monoclinic Be2Si2P3As in C2, No. 5
functional: HSE06
formation energy per atom: -0.4 eV atom⁻¹